Simulation summary

1. AgAlGaHgO₄ (P-6m2), 2 + 2 superlattice: r²SCAN volume 12.1 Å³ per atom
2. Hf₂ZrZn₃Al₆ intermetallic (C2/m): PET-MAD-S 1.6 (machine-learned potential) volume 16.4 Å³ per atom
3. Ca₂Pd₆Ga intermetallic (C2/m), -2% uniaxial strain along [100]: PET-OMAD-S (machine-learned potential) volume 17.5 Å³ per atom
4. Ti3Ga3Al2 (Pmmm): r²SCAN volume 15.6 Å³ per atom